PBE0 predicts that a substitutional tin impurity at the hafnium site paired with a missing hafnium atom (SnHf–VHf) in monoclinic hafnium dioxide (remark: the host may rearrange around Sn_Hf–v_Hf(0); Sn_Hf–v_Hf can rearrange into a lower defect; the host may rearrange around v_Hf(0)) has a pair binding energy (isolated defects minus complex) for Sn$_\text{Hf}^{0}$ + V$_\text{Hf}^{0}$ -> (Sn$_\text{Hf}$-V$_\text{Hf}$)$^{0}$ of -0.65 eV.